Calculated properties

| formula | space group | theory | result |
|---|---|---|---|
| MgHgS2 | R3m, #160 | PET-MAD-S 1.6 (machine-learned potential) | unit cell volume (hexagonal axes, 12 atoms) 292.5 Å³; volume per atom 24.37 Å³ |
| Ba2MgIrO6 | Fm-3m | r²SCAN | cell volume V (40 atoms) 528.4 Å³ |